{"compound": "Cr2Se3S", "space_group": "P3m1", "system": "at 600 K", "method": "r2SCAN+rVV10", "κ_L along a in a single 100 nm grain [W m⁻¹ K⁻¹]": 12, "b-axis lattice thermal conductivity of a single 100 nm grain [W m⁻¹ K⁻¹]": 12, "phonon thermal conductivity in the c direction inside one 100 nm grain [W m⁻¹ K⁻¹]": 0.38}
{"compound": "KLaGeS4", "space_group": "P2_1", "system": "at T = 300 K", "method": "r2SCAN+rVV10", "κ_L along a in a single 100 nm grain [W m⁻¹ K⁻¹]": 0.83, "b-axis lattice thermal conductivity of a single 100 nm grain [W m⁻¹ K⁻¹]": 0.80, "phonon thermal conductivity in the c direction inside one 100 nm grain [W m⁻¹ K⁻¹]": 0.46}
{"compound": "MgZnO2", "space_group": "P3m1", "system": "at T = 300 K", "method": "r²SCAN", "κ_L along a in a single 100 nm grain [W m⁻¹ K⁻¹]": 8.8, "b-axis lattice thermal conductivity of a single 100 nm grain [W m⁻¹ K⁻¹]": 8.8, "phonon thermal conductivity in the c direction inside one 100 nm grain [W m⁻¹ K⁻¹]": 4.9}
{"compound": "MnVSbO6", "space_group": "Pbcn", "system": "at 300 K", "method": "r2SCAN+U", "κ_L along a in a single 100 nm grain [W m⁻¹ K⁻¹]": 5.4, "b-axis lattice thermal conductivity of a single 100 nm grain [W m⁻¹ K⁻¹]": 2.4, "phonon thermal conductivity in the c direction inside one 100 nm grain [W m⁻¹ K⁻¹]": 7.5}
{"compound": "LiMgAlH6", "space_group": "P321", "system": "at T = 300 K", "method": "r²SCAN", "κ_L along a in a single 100 nm grain [W m⁻¹ K⁻¹]": 5.9, "b-axis lattice thermal conductivity of a single 100 nm grain [W m⁻¹ K⁻¹]": 5.9, "phonon thermal conductivity in the c direction inside one 100 nm grain [W m⁻¹ K⁻¹]": 7.2}
{"compound": "Ca5Sb3F", "space_group": "I4/mcm", "system": "at T = 300 K", "method": "r2SCAN+rVV10", "κ_L along a in a single 100 nm grain [W m⁻¹ K⁻¹]": 1.0, "b-axis lattice thermal conductivity of a single 100 nm grain [W m⁻¹ K⁻¹]": 1.0, "phonon thermal conductivity in the c direction inside one 100 nm grain [W m⁻¹ K⁻¹]": 1.1}
{"compound": "Mg2NiH4", "space_group": "C2/c", "system": "at 300 K", "method": "r²SCAN", "κ_L along a in a single 100 nm grain [W m⁻¹ K⁻¹]": 2.1, "b-axis lattice thermal conductivity of a single 100 nm grain [W m⁻¹ K⁻¹]": 2.6, "phonon thermal conductivity in the c direction inside one 100 nm grain [W m⁻¹ K⁻¹]": 3.2}
{"compound": "GeTeSe", "space_group": "C2/m", "system": "at T = 300 K", "method": "r2SCAN+rVV10", "κ_L along a in a single 100 nm grain [W m⁻¹ K⁻¹]": 0.45, "b-axis lattice thermal conductivity of a single 100 nm grain [W m⁻¹ K⁻¹]": 5.1, "phonon thermal conductivity in the c direction inside one 100 nm grain [W m⁻¹ K⁻¹]": 0.51}
{"compound": "AgRu2(P2O7)2", "space_group": "P-1", "system": "at 300 K", "method": "r²SCAN", "κ_L along a in a single 100 nm grain [W m⁻¹ K⁻¹]": 2.4, "phonon thermal conductivity in the c direction inside one 100 nm grain [W m⁻¹ K⁻¹]": 1.5}
{"compound": "SrAlH5", "space_group": "Pbcm", "system": "at T = 300 K", "method": "r²SCAN", "κ_L along a in a single 100 nm grain [W m⁻¹ K⁻¹]": 2.4, "b-axis lattice thermal conductivity of a single 100 nm grain [W m⁻¹ K⁻¹]": 3.0, "phonon thermal conductivity in the c direction inside one 100 nm grain [W m⁻¹ K⁻¹]": 4.3}
{"compound": "Ga2Te2Se", "space_group": "Cc", "system": "at T = 600 K", "method": "r2SCAN+rVV10", "κ_L along a in a single 100 nm grain [W m⁻¹ K⁻¹]": 0.73, "b-axis lattice thermal conductivity of a single 100 nm grain [W m⁻¹ K⁻¹]": 0.59, "phonon thermal conductivity in the c direction inside one 100 nm grain [W m⁻¹ K⁻¹]": 1.0}
{"compound": "B35 iron monogermanide", "system": "at T = 600 K", "method": "r²SCAN", "remark": "metallic, and in good metals electrons carry most of the heat; the lattice part leaves out scattering by electrons, so may be too high", "κ_L along a in a single 100 nm grain [W m⁻¹ K⁻¹]": 3.3, "b-axis lattice thermal conductivity of a single 100 nm grain [W m⁻¹ K⁻¹]": 3.3, "phonon thermal conductivity in the c direction inside one 100 nm grain [W m⁻¹ K⁻¹]": 3.9}
{"compound": "vanadium(III) oxide bromide (VOBr)", "space_group": "Pmmn", "system": "at T = 600 K", "method": "r2SCAN+U+rVV10", "κ_L along a in a single 100 nm grain [W m⁻¹ K⁻¹]": 5.1, "b-axis lattice thermal conductivity of a single 100 nm grain [W m⁻¹ K⁻¹]": 5.3, "phonon thermal conductivity in the c direction inside one 100 nm grain [W m⁻¹ K⁻¹]": 0.40}
{"compound": "CoPtIrO6", "space_group": "P-31c", "system": "at T = 600 K", "method": "r2SCAN+U", "κ_L along a in a single 100 nm grain [W m⁻¹ K⁻¹]": 4.8, "b-axis lattice thermal conductivity of a single 100 nm grain [W m⁻¹ K⁻¹]": 4.8, "phonon thermal conductivity in the c direction inside one 100 nm grain [W m⁻¹ K⁻¹]": 2.5}
{"compound": "Gd3YO6", "space_group": "R-3", "system": "at T = 600 K", "method": "r²SCAN", "κ_L along a in a single 100 nm grain [W m⁻¹ K⁻¹]": 3.3, "b-axis lattice thermal conductivity of a single 100 nm grain [W m⁻¹ K⁻¹]": 3.3, "phonon thermal conductivity in the c direction inside one 100 nm grain [W m⁻¹ K⁻¹]": 3.0}
{"compound": "Cs2Pd3S4", "space_group": "Fmmm", "system": "at T = 300 K", "method": "r2SCAN+rVV10", "κ_L along a in a single 100 nm grain [W m⁻¹ K⁻¹]": 3.6, "b-axis lattice thermal conductivity of a single 100 nm grain [W m⁻¹ K⁻¹]": 3.5, "phonon thermal conductivity in the c direction inside one 100 nm grain [W m⁻¹ K⁻¹]": 0.49}